{"compound": "Hf2TaC2N", "space_group": "P-3m1", "method": "DFT (PBEsol)", "DOS near E_F (about ±0.2 eV) [states/eV per atom]": 0.245, "Hill shear modulus [GPa]": 204.0, "modulus of elasticity (Hill average) [GPa]": 496.9, "second-order elastic constant C11 [GPa]": 550.4, "second-order elastic constant C12 [GPa]": 143.4, "second-order elastic constant C13 [GPa]": 182.8}
{"compound": "monoclinic Sn₂SiC", "space_group": "Cm, no. 8", "method": "TPSS", "DOS near E_F (about ±0.2 eV) [states/eV per atom]": 0.161}
{"compound": "hexagonal WTiSe₂Te₂", "space_group": "P6̄m2, no. 187", "system": "under biaxial strain of +1.5% in the (0001) plane, other dimensions fixed", "method": "PBE+rVV10L", "remark": "doubtful: the average over energy may be far from the value at the Fermi level itself, and can even change the other way", "DOS near E_F (about ±0.2 eV) [states/eV per atom]": 0.514}
{"compound": "cubic LaN₂", "space_group": "Fm3̄m, no. 225", "method": "DFT (PBEsol)", "DOS near E_F (about ±0.2 eV) [states/eV per atom]": 1.372, "mean magnitude of the group velocity on the Fermi surface [10⁵ m/s]": 3.146, "isotropically averaged Drude plasma energy [eV]": 5.470, "direction-averaged ρλ [10⁻¹⁶ Ω m²]": 6.358}